Q: What does r2SCAN+U+rVV10 give for AgVO2(NO3) (P21/m, No. 11) (remark: the magnetic order is undecided)?
A: The net moment per formula unit is 1.00 μB.

Q: What does r2SCAN+U give for K2V2O5 (potassium vanadium oxide) (P4/mmm, No. 123) (remark: the magnetic order is undecided)?
A: The magnetic moment per formula unit is 2.00 μB.